Computed values

We ran r2SCAN on Hf<sub>3</sub>MnCo<sub>8</sub> (#160) and found that its convex hull distance ΔE<sub>hull</sub> is 12 meV atom⁻¹, its cohesive energy E<sub>c</sub> is 5.28 eV/atom, its Fermi-level density of states is 0.87 per eV per atom, its Sommerfeld constant without mass enhancement is 24.5 mJ/(mol K²), its ρ is 11.1 g cm⁻³ and its formation energy with SOC is -0.271 eV/atom.
We ran r2SCAN on AuIn2 with Ag on 2 of 7 Au sites and Al on 3 of 14 In sites and found that its relative volume change upon formation from the pure elements is 2.69 %, its formation enthalpy ΔH<sub>f</sub> is -0.2336 eV/atom and its energy with respect to the most stable combination of other phases is 0.0385 eV/atom.
When ScTiB4 (Immm) is calculated with r2SCAN, the convex hull distance ΔE<sub>hull</sub> is 20 meV atom⁻¹, the cohesive energy E<sub>c</sub> is 6.57 eV/atom, the Fermi-level density of states is 0.21 per eV per atom, the Sommerfeld constant without mass enhancement is 3.00 mJ/(mol K²) and the ρ is 4.08 g cm⁻³.
We ran r²SCAN+rVV10 on Bi<sub>2</sub>In<sub>2</sub>Se<sub>5</sub> (#164) and found that its convex hull distance ΔE<sub>hull</sub> is 59 meV atom⁻¹, its cohesive energy E<sub>c</sub> is 3.14 eV/atom, its Fermi-level density of states is 0.16 per eV per atom, its Sommerfeld constant without mass enhancement is 3.42 mJ/(mol K²), its ρ is 7.09 g cm⁻³ and its formation energy with SOC is -0.436 eV/atom.
When Hf<sub>3</sub>VP<sub>4</sub> (#156) is calculated with PBEsol+DMFT, the γ<sub>el</sub> is 15.648 mJ/(mol K²).
When NbS (#187) is calculated with PBEsol+DMFT, the γ<sub>el</sub> is 3.486 mJ/(mol K²).
We ran PBEsol+DMFT on fluorite-type CoSi<sub>2</sub> (under +6.75% shear between [110] and [001]) and found that its γ<sub>el</sub> is 2.703 mJ/(mol K²). Measurements on unstrained CoSi2 (Fm-3m) find a Sommerfeld coefficient of 3.69 mJ/(mol K²) (low-temperature specific heat).
When HfIn<sub>2</sub> (#65) is calculated with r2SCAN, the convex hull distance ΔE<sub>hull</sub> is 28 meV atom⁻¹, the cohesive energy E<sub>c</sub> is 3.94 eV/atom, the Fermi-level density of states is 0.33 per eV per atom, the Sommerfeld constant without mass enhancement is 2.31 mJ/(mol K²), the ρ is 10.39 g cm⁻³ and the formation energy with SOC is -0.229 eV/atom.
We ran r²SCAN+rVV10 on ZnSnBi2 (I-42d) and found that its convex hull distance ΔE<sub>hull</sub> is 76 meV atom⁻¹, its cohesive energy E<sub>c</sub> is 2.48 eV/atom, its Fermi-level density of states is 0.05 per eV per atom, its Sommerfeld constant without mass enhancement is 0.48 mJ/(mol K²), its ρ is 7.34 g cm⁻³ and its formation energy with SOC is 0.087 eV/atom.
When HfNH (#216) is calculated with PET-OMAD-S (machine-learned potential), the lowest zone-centre optic mode frequency (negative when imaginary) is 430.0 1/cm, the mean linear thermal expansivity at room temperature is 6.793 ×10⁻⁶ K⁻¹, the average Grüneisen parameter at room temperature is 1.697, the heat capacity C<sub>p</sub> at room temperature is 42.51 J/(mol K) and the absolute entropy at 298.15 K is 44.94 J/(mol K).
When CsNa<sub>2</sub>CeBr<sub>8</sub> (#10) is calculated with r²SCAN+rVV10, the convex hull distance ΔE<sub>hull</sub> is 87 meV atom⁻¹, the cohesive energy E<sub>c</sub> is 3.23 eV/atom, the Fermi-level density of states is 0.05 per eV per atom, the Sommerfeld constant without mass enhancement is 1.3 mJ/(mol K²) and the ρ is 3.73 g cm⁻³.
When Sc<sub>3</sub>Zn<sub>8</sub>Al (#160) is calculated with r2SCAN, the convex hull distance ΔE<sub>hull</sub> is 83 meV atom⁻¹, the cohesive energy E<sub>c</sub> is 2.58 eV/atom, the Fermi-level density of states is 0.53 per eV per atom, the Sommerfeld constant without mass enhancement is 15.0 mJ/(mol K²) and the ρ is 5.86 g cm⁻³.
When Ca6GaSn2 (P-62m) is calculated with r2SCAN, the convex hull distance ΔE<sub>hull</sub> is 41 meV atom⁻¹, the cohesive energy E<sub>c</sub> is 3.03 eV/atom, the Fermi-level density of states is 0.29 per eV per atom, the Sommerfeld constant without mass enhancement is 6.21 mJ/(mol K²), the ρ is 3.22 g cm⁻³ and the formation energy with SOC is -0.606 eV/atom.
We ran PET-OMAD-S (machine-learned potential) on AuInSn (#216) and found that its lowest zone-centre optic mode frequency (negative when imaginary) is 111.0 1/cm, its mean linear thermal expansivity at room temperature is 22.61 ×10⁻⁶ K⁻¹, its average Grüneisen parameter at room temperature is 2.693, its heat capacity C<sub>p</sub> at room temperature is 77.52 J/(mol K) and its absolute entropy at 298.15 K is 148.89 J/(mol K).
When Heusler Fe<sub>2</sub>MnSi is calculated with r2SCAN, the C<sub>p</sub>(300 K) is 89.6 J/(mol K), the specific heat (300 K) is 0.460 J/(g K) and the electronic specific heat C<sub>el</sub> is 1.6 J/(mol K).
When MgHg3Se4 (P-43m) is calculated with r²SCAN+rVV10, the vibrational entropy at 50 K is 96.8 J/(mol K), the vibrational entropy at 100 K is 181.6 J/(mol K), the vibrational entropy at 200 K is 298.4 J/(mol K), the vibrational entropy at 298 K is 372.8 J/(mol K), the vibrational entropy at 600 K is 509.6 J/(mol K) and the vibrational entropy at 1000 K is 610.4 J/(mol K).
When Y<sub>3</sub>Ru<sub>2</sub>Cu (#123) is calculated with PBEsol+DMFT, the γ<sub>el</sub> is 9.450 mJ/(mol K²).
We ran PBEsol+DMFT on a film with its surfaces parallel to the (010) planes of Y<sub>3</sub>FeAg (approximately 8 Å thick, indexed in the unit cell of the ordered structure) and found that its γ<sub>el</sub> is 12.545 mJ/(mol K²).
When Li<sub>2</sub>YScAg<sub>2</sub>In<sub>2</sub> (#115) is calculated with r2SCAN, the convex hull distance ΔE<sub>hull</sub> is 6 meV atom⁻¹, the cohesive energy E<sub>c</sub> is 3.16 eV/atom, the Fermi-level density of states is 0.17 per eV per atom, the Sommerfeld constant without mass enhancement is 3.28 mJ/(mol K²) and the ρ is 6.37 g cm⁻³.
We ran r2SCAN on YGaIrO6 (P-31c) and found that its isochoric molar heat capacity at 50 K is 25.2 J/(mol K), its isochoric molar heat capacity at 100 K is 67.5 J/(mol K), its isochoric molar heat capacity at 200 K is 132.3 J/(mol K), its isochoric molar heat capacity at 298 K is 169.2 J/(mol K), its isochoric molar heat capacity at 600 K is 207.0 J/(mol K) and its isochoric molar heat capacity at 1000 K is 217.8 J/(mol K).
We ran r2SCAN on Ag<sub>2</sub>Zn<sub>5</sub>Al (#55) and found that its convex hull distance ΔE<sub>hull</sub> is 63 meV atom⁻¹, its cohesive energy E<sub>c</sub> is 2.06 eV/atom, its Fermi-level density of states is 0.28 per eV per atom, its Sommerfeld constant without mass enhancement is 5.28 mJ/(mol K²) and its ρ is 7.81 g cm⁻³.
When ScWCr<sub>4</sub> (#216) is calculated with r2SCAN, the convex hull distance ΔE<sub>hull</sub> is 244 meV atom⁻¹, the cohesive energy E<sub>c</sub> is 4.08 eV/atom, the Fermi-level density of states is 0.54 per eV per atom, the Sommerfeld constant without mass enhancement is 7.68 mJ/(mol K²), the ρ is 8.89 g cm⁻³ and the formation energy with SOC is 0.249 eV/atom.
When Ta<sub>4</sub>VFe<sub>3</sub> (#139) is calculated with PBEsol+DMFT, the γ<sub>el</sub> is 38.136 mJ/(mol K²).
When LaNb<sub>2</sub>O<sub>6</sub> (#12) is calculated with r2SCAN, the convex hull distance ΔE<sub>hull</sub> is 70 meV atom⁻¹, the cohesive energy E<sub>c</sub> is 6.90 eV/atom, the Fermi-level density of states is 0.08 per eV per atom, the Sommerfeld constant without mass enhancement is 1.62 mJ/(mol K²) and the ρ is 5.45 g cm⁻³.